K₂MgSnTe₄ (space group I4̄2m, No. 121); PET-OMAD-S (machine-learned potential); unit-cell volume (Z = 2): 525.5 Å³